Calculated properties

PET-OMat-S (machine-learned potential) gives orthorhombic In1 Ni5 Sn2 in Cmmm a unit-cell volume of 230.2 Å³ and a number of formula units Z of 2.
r2SCAN+rVV10 gives AgBaTeF in P4/nmm a volume of the unit cell of 195.8 Å³ and a number of atoms in the cell of 8.